| Compound | Symmetry | System | Functional | Remark | Volume [Å³ per atom] |
|---|---|---|---|---|---|
| CuV3O8 | C2/m | +1% biaxial strain in the (010) plane | PBEsol | doubtful | 12.7 |